Computed values

r2SCAN meta-GGA gives the Mössbauer hyperfine parameters of 99Ru in Ca3RuGa3Ge2 [P-62m] an isomer shift against Ru metal (Ru) of -0.35 mm/s, a quadrupole coupling (Ru) of -0.90 mm/s, a field gradient Vzz (Ru) of -11.6 ×10²¹ V/m² and a field gradient's asymmetry (Ru) of 0.00.
r2SCAN meta-GGA predicts that the Mössbauer hyperfine parameters of 99Ru in GdRuB2 [Pnma] has an isomer shift against Ru metal (Ru) of -0.21 mm/s, a quadrupole coupling (Ru) of 0.64 mm/s, a field gradient Vzz (Ru) of 8.22 ×10²¹ V/m² and a field gradient's asymmetry (Ru) of 0.60.
r2SCAN meta-GGA gives the 99Ru Mössbauer spectrum of Y2Ru2Al [Immm] an isomer shift against Ru metal (Ru) of 0.08 mm/s, a quadrupole coupling (Ru) of -0.87 mm/s, a field gradient Vzz (Ru) of -11.2 ×10²¹ V/m² and a field gradient's asymmetry (Ru) of 0.35.
r2SCAN+rVV10 gives the Mössbauer hyperfine parameters of 99Ru in Ag3RuBr7 [Cm] an isomer shift against Ru metal (Ru) of -0.54 mm/s, a quadrupole coupling (Ru) of 1.22 mm/s, a field gradient Vzz (Ru) of 15.8 ×10²¹ V/m² and a field gradient's asymmetry (Ru) of 0.03.
r2SCAN meta-GGA gives the Mössbauer hyperfine parameters of 99Ru in Hf3Fe2Ru [P4/mmm] an isomer shift against Ru metal (Ru) of -0.04 mm/s, a quadrupole coupling (Ru) of 0.01 mm/s, a field gradient Vzz (Ru) of 0.10 ×10²¹ V/m² and a field gradient's asymmetry (Ru) of 0.00.
r2SCAN meta-GGA predicts that the 99Ru Mössbauer spectrum of Ca2RuCu3Ge4 [P-4m2] has an isomer shift against Ru metal (Ru) of -0.39 mm/s, a quadrupole coupling (Ru) of -0.35 mm/s, a field gradient Vzz (Ru) of -4.55 ×10²¹ V/m² and a field gradient's asymmetry (Ru) of 0.00.
r2SCAN meta-GGA gives the Mössbauer hyperfine parameters of 99Ru in Y3Ru2Zn3 [Cmcm] an isomer shift against Ru metal (Ru) of -0.16 mm/s, a quadrupole coupling (Ru) of 0.39 mm/s, a field gradient Vzz (Ru) of 5.01 ×10²¹ V/m² and a field gradient's asymmetry (Ru) of 0.65.
r2SCAN meta-GGA predicts that the 99Ru Mössbauer spectrum of RuAs [Pnma] has an isomer shift against Ru metal (Ru) of -0.66 mm/s, a quadrupole coupling (Ru) of 0.51 mm/s, a field gradient Vzz (Ru) of 6.59 ×10²¹ V/m² and a field gradient's asymmetry (Ru) of 0.69.